{"compound": "NiRh4Ge2", "space_group": "R-3m", "method": "DFT-r2SCAN", "magnetic moment [μB per formula unit]": 1.66}